WCo3Si4 [#146]
functional: hybrid DFT (HSE06)
unit cell volume (hexagonal axes, 24 atoms): 282.5 Å³

PtNiSi2 [Pmc21]
functional: DFT (PBEsol)
unit cell volume: 106.4 Å³
number of atoms in the cell: 8

BiThO3(IO3) [Pca21]
functional: r²SCAN+D4
unit cell volume: 528.5 Å³
number of formula units Z: 4

Fe3IrN [Pm-3m]
functional: r²SCAN+rVV10
unit cell volume (Z = 1): 55.96 Å³
volume per atom: 11.19 Å³

Ti2VC2N [#12]
functional: PET-OMAD-S (machine-learned potential)
unit cell volume (12 atoms): 111.6 Å³
volume per atom: 9.301 Å³

V4MoSn [#38]
functional: DFT (PBEsol)
unit cell volume: 173.8 Å³
number of atoms in the cell: 12

Ti4C2PSe [#187]
functional: MACE-MPA-0 (machine-learned potential)
unit cell volume (8 atoms): 104.2 Å³
volume per atom: 13.02 Å³

CaCu2P2 [#139]
functional: DFT (PBE)
unit cell volume (Z = 2): 160.4 Å³